{"compound": "monoclinic Bi4SnS7", "space_group": "P21/m, monoclinic", "method": "r2SCAN+rVV10", "elastic stiffness constant C11 [GPa]": 58.4, "elastic stiffness constant C12 [GPa]": 27.4, "elastic stiffness constant C13 [GPa]": 24.3, "elastic stiffness constant C22 [GPa]": 90.8, "elastic stiffness constant C23 [GPa]": 21.2, "elastic stiffness constant C33 [GPa]": 32.5}
{"compound": "rhombohedral CaLaTe2", "space_group": "R-3m, rhombohedral", "method": "r2SCAN+rVV10", "elastic stiffness constant C11 [GPa]": 84.8, "elastic stiffness constant C12 [GPa]": 25.5, "elastic stiffness constant C13 [GPa]": 39.6, "elastic stiffness constant C33 [GPa]": 72.0, "elastic stiffness constant C44 [GPa]": 42.8, "elastic stiffness constant C14 [GPa]": 19.0}
{"compound": "US2O9", "space_group": "P-1", "method": "r²SCAN", "elastic stiffness constant C24 [GPa]": -10.0, "elastic stiffness constant C25 [GPa]": 10.1, "elastic stiffness constant C26 [GPa]": -6.7, "elastic stiffness constant C34 [GPa]": -5.4, "elastic stiffness constant C35 [GPa]": 17.2, "elastic stiffness constant C36 [GPa]": -5.1}
{"compound": "monoclinic Ni2Pt5B4", "space_group": "C2/m, monoclinic", "method": "r²SCAN", "elastic stiffness constant C44 [GPa]": 75.1, "elastic stiffness constant C55 [GPa]": 62.4, "elastic stiffness constant C66 [GPa]": 64.3, "elastic stiffness constant C15 [GPa]": -3.8, "elastic stiffness constant C25 [GPa]": -25.2, "elastic stiffness constant C35 [GPa]": -87.4}